crystal & space group & system & theory & remark & result & experiment \\
\hline
fluorite-type PtAl$_2$ & - & - & DFT-r2SCAN & - & mean phonon frequency (Pt) 108 cm-1; mean phonon frequency (Al) 262 cm-1 & - \\
YSe(100) deposited on Th$_2$N$_2$Te(102) & - & - & r²SCAN+rVV10 & this method failed a lab check: work of separation & work of separation 1.01 J/m² & - \\
BaYBS4 & P21/m & - & DFT-HSE06 & - & calculated least direct gap 2.97 eV; calculated band gap with spin-orbit coupling 2.76 eV & - \\
ordered Hf$_{0.5}$Zr$_{0.5}$S$_2$ & P2/m & under uniaxial strain of -2% in the [010] direction & r²SCAN+D3(BJ) & - & lowest optical phonon at the zone centre (negative if imaginary) 21.25 cm⁻¹ & - \\
Ca1 O6 Ru2 & P$\bar{3}$1m & (10$\bar{1}$0)-oriented surface, terminated by 2 O over Ru & DFT-r2SCAN & - & mean surface energy 1.30 J/m²; filled surface states above valence top 0.75 eV; mean tensile surface stress averaged over directions -0.2 N/m & - \\
Cu2 P1 Pt2 & Ccc2 & - & DFT-r2SCAN & - & resistivity times mean free path along worst axis 24.9 ×10⁻¹⁶ Ω m² & - \\
Si$_{0.74}$P$_{0.26}$O$_{2.13}$ glass & - & - & r²SCAN+rVV10 & a learned potential made the glass; the cells have voids & mean Born charge (O) -1.55 e; mean Born charge (P) 3.36 e; mean Born charge (Si) 3.29 e & - \\
ordered Mg$_{0.125}$Zn$_{0.875}$Se & F$\bar{4}$3m & negative charge carriers (e⁻) & HSE06 with spin–orbit coupling & - & Seebeck coefficient at 300 K (doping 1e+18 per cm³) -247 μV/K; Seebeck coefficient at 300 K (doping 1e+19 per cm³) -89 μV/K; Seebeck coefficient at 300 K (doping 1e+20 per cm³) -23 μV/K & - \\
Ca2 Si1 Te4 & I$\bar{4}$2m & - & BLYP+U & - & mean electronic relative permittivity 4.976; long-wavelength refractive index (mean over directions) 2.231 & - \\
Bi1 Ga1 & Cmcm & - & r²SCAN+rVV10 & - & permittivity at 633 nm (ε1) -36; permittivity at 633 nm (ε2) 19 & - \\
Fe3Al5 & P4/mmm & (110) surface, 10.4 Å film & DFT-PBEsol & - & surface energy 2.07 J/m2 & - \\
Cd2 Te6 Tl3 U1 & C2/m & - & r²SCAN+rVV10 & - & mean Bader charge (Tl) 0.46 e; mean Bader charge (Cd) 0.70 e; mean Bader charge (U) 1.75 e; mean Bader charge (Te) -0.76 e & - \\
Cr1 Ge1 Mn2 & F$\bar{4}$3m & - & DFT-r2SCAN & - & elastic constant (C11) 98.9 GPa; elastic constant (C12) 94.1 GPa; elastic constant (C44) 75.1 GPa & - \\
foordite SnNb$_2$O$_6$ & - & - & DFT-r2SCAN & - & shortest distance from Nb to its first shell of neighbours 1.838 Å; longest distance from Nb to its first shell of neighbours 2.198 Å & - \\
Li3La8CuNb4O24 & P-1 & (1-11) surface & DFT-r2SCAN & - & surface energy 0.92 J/m2 & - \\
Ir2 Pd3 Ru1 Si3 & Cm & - & PET-OMat-S (machine-learned potential) & - & volume 14.4 Å³/atom & - \\
Mg0.25Zn0.75WO4 & P2/c & random alloy & DFT-HSE06 & - & gaps to the conduction edge at other points (near k = (0.26, 0.36, −0.25)) 4.79 eV; gaps to the conduction edge at other points (Γ) 4.93 eV & - \\
Sr2Cu2Zn & Immm & - & DFT-r2SCAN & - & nearest neighbours (Cu–Zn) 2.47 Å; nearest neighbours (Sr–Cu) 3.24 Å & - \\
fluorite-type CoSi$_2$ & - & - & DFT-PBEsol & - & resistivity at 300 K 9.1 μΩ cm & resistivity 24 μΩ cm \\
Ca2 Ge1 N1 & Cmcm & - & DFT-r2SCAN & - & states at the Fermi level per eV per atom of its element (Ca 3d) 0.065; states at the Fermi level per eV per atom of its element (Ge 4s) 0.046; states at the Fermi level per eV per atom of its element (Ge 4p) 0.49; states at the Fermi level per eV per atom of its element (N 2p) 0.17 & - \\
Ag1 Se2 Tm1 & P2$_1$2$_1$2$_1$ & Mg on the Tm site, optimal growth conditions for forming the defect & r²SCAN with HSE06 band edges & - & formation energy with Fermi level in mid gap -0.24 eV & - \\
C16H20Cl2CuN8O6 & P-1 & - & r²SCAN+rVV10 & - & magnetisation 0.024 T & - \\
Al4 As4 Ga1 Sb1 & Imm2 & pressure: 6 GPa & PET-OMAD-S (machine-learned potential) & - & lowest optical phonon at the zone centre (negative if imaginary) 49.55 cm⁻¹ & - \\
ScFe2Si2 & Pbcm & - & DFT-r2SCAN & - & rms displacement along one axis at 0 K (Sc) 0.042 Å; rms displacement along one axis at 0 K (Fe) 0.038 Å; rms displacement along one axis at 0 K (Si) 0.046 Å & - \\
La6InSn3 & Pmm2 & - & DFT-HSE06 & doubtful: it relaxed to a cell whose proportions differ from the given one's by over 8% & density of states within about 0.2 eV of the Fermi level 0.754 states/eV per atom & - \\
Fe1 Ir1 O6 Sn1 & P$\bar{3}$1c & - & r²SCAN+U & - & plasma frequency 1.13 eV; rms Fermi velocity 1.58 ×10⁵ m/s; resistivity times mean free path 65.9 ×10⁻¹⁶ Ω m²; lowest plasma frequency 0.44 eV; highest plasma frequency 1.35 eV; resistivity times mean free path along best axis 47.2 ×10⁻¹⁶ Ω m² & - \\
Ca1 La2 Se6 Zr1 & P2$_1$/c & - & DFT-r2SCAN & - & formation energy -2.09 eV/atom & - \\
Ba4 In2 Se5 Te2 & P4/mbm & Ni on the In site & r²SCAN+rVV10 with HSE06 band edges & - & emission width at 300 K (electron capture at charge 0) 0.35 eV & - \\
K1 Li1 Mo1 O4 & I$\bar{4}$ & constrained to the LiAgMoO$_4$ lattice & DFT-PBEsol & without LO-TO splitting & highest zone-center phonon 942 cm-1 & - \\
P2 S6 Sn2 & Pc & - & DFT-r2SCAN & - & mean electronic permittivity 7.30; mean static permittivity 28.1; mean polar phonon 21 meV; mean phonon 29 meV & static permittivity 300 (ferroelectric, single crystal, along x-axis, 298 K, eps11, at 1 kHz, brown crystal) \\
ordered Sr$_{0.25}$Ca$_{0.75}$Mg & P4/mmm & - & DFT-r2SCAN & - & elastic constant (C11) 54.4 GPa; elastic constant (C12) 0.2 GPa; elastic constant (C13) 19.8 GPa; elastic constant (C33) 34.6 GPa; elastic constant (C44) 25.2 GPa; elastic constant (C66) 5.4 GPa & - \\
Ba1 O2 Zn1 & P3$_1$21 & - & DFT-HSE06 & - & formation energy -2.14 eV/atom & - \\